DFT (PBEsol) predicts that tetragonal Ag$_{5}$FI$_{4}$ (I4/mmm) has a unit cell volume of 520.7 Å³, a number of atoms in the cell of 20 and a volume per atom of 26.03 Å³. r2SCAN meta-GGA gives MgZr3C2N2 (P4/mmm) a unit cell volume (Z = 1) of 98.08 Å³. PET-OMAD-S (machine-learned potential) gives ZrSi (Cmmm) (remark: doubtful: it relaxed to a cell whose proportions differ from the given one's by over 8%) a conventional cell volume (Z = 2) of 69.80 Å³. r2SCAN meta-GGA predicts that ZnMn2O4 (Fddd) has a volume of the unit cell of 601.4 Å³ and a number of formula units Z of 8. r2SCAN meta-GGA predicts that cubic intermetallic CaMgPt$_{4}$ (F-43m) has a volume of the unit cell (Z = 4) of 430.1 Å³. AM05 predicts that CsBaI3 (Pm-3m) has a cell volume V (5 atoms) of 286.5 Å³ and a volume per atom of 57.29 Å³. SevenNet-l3i5 (machine-learned potential) predicts that orthorhombic BaCaAg$_{2}$SeTeF$_{2}$ (Imm2) has a cell volume of 726.2 Å³ and a number of formula units Z of 4. DFT (PBEsol) gives cubic gallium antimonide (GaSb) (Pm-3m) a unit cell volume of 44.38 Å³ and a number of formula units Z of 1. r²SCAN+rVV10 predicts that monoclinic silver mercury bromide (AgHgBr$_{3}$) (Cm) has a cell volume (10 atoms) of 277.2 Å³. r2SCAN meta-GGA predicts that Mn2Pt (Immm) has a unit cell volume of 88.08 Å³ and a number of atoms in the cell of 6. MACE-MPA-0 (machine-learned potential) gives Au3In (Pmmn) a unit cell volume of 152.0 Å³, a number of formula units Z of 2 and a volume per atom of 19.00 Å³. SevenNet-0 (machine-learned potential) gives orthorhombic tungsten molybdenum silicide (WMoSi$_{4}$) (Imma) a cell volume of 327.9 Å³, a number of atoms in the cell of 24 and a volume per atom of 13.66 Å³. DFT (PBEsol) predicts that trigonal intermetallic Ag$_{8}$Cu (P-31m) has a unit cell volume (Z = 1) of 145.1 Å³ and a volume per atom of 16.12 Å³. DFT (PBEsol) gives monoclinic Hg$_{2}$SnGeAs$_{2}$P$_{2}$ (C2) a volume of the unit cell of 400.1 Å³, a number of atoms in the cell of 16 and a volume per atom of 25.01 Å³. HSE06 hybrid DFT gives hexagonal cadmium zinc oxide (CdZnO$_{2}$) (P6$_{3}$/mmc) a cell volume of 123.0 Å³, a number of formula units Z of 2 and a volume per atom of 15.38 Å³. r2SCAN meta-GGA predicts that monoclinic intermetallic TiPt$_{8}$Cu$_{2}$ (C2/m) has a conventional cell volume of 322.1 Å³, a number of atoms in the cell of 22 and a volume per atom of 14.64 Å³. r2SCAN meta-GGA gives rhombohedral barium niobium oxide (BaNb$_{3}$O$_{6}$) (R3m) a unit cell volume (hexagonal axes, 30 atoms) of 372.6 Å³. TM gives cubic cobalt gallium germanide (Co$_{2}$GaGe) (Fm-3m) a unit cell volume of 187.1 Å³, a number of formula units Z of 4 and a volume per atom of 11.70 Å³. DFT (PBEsol) predicts that tetragonal magnesium sodium aluminum telluride (Mg$_{2}$NaAlTe$_{4}$) (I-42m) has a conventional cell volume (Z = 2) of 536.1 Å³. GFN1-xTB (tight binding) gives trigonal Si$_{2}$Ge$_{5}$C (P3m1) a unit cell volume (8 atoms) of 167.2 Å³ and a volume per atom of 20.90 Å³. optB86b-vdW gives trigonal magnesium mercury selenide (MgHg$_{2}$Se$_{3}$) (P3m1) a unit cell volume (Z = 1) of 172.1 Å³. PET-MAD-S 1.6 (machine-learned potential) predicts that tetragonal magnesium copper tin telluride (MgCu$_{2}$SnTe$_{4}$) (I-4) has a conventional cell volume (Z = 2) of 480.1 Å³ and a volume per atom of 30.01 Å³. r2SCAN meta-GGA predicts that forsterite (Mg2SiO4) (Pnma) has a unit cell volume (Z = 4) of 287.6 Å³. HSE06+D3 gives orthorhombic AlSeI (Pca2$_{1}$) a unit-cell volume of 374.9 Å³ and a number of atoms in the cell of 12.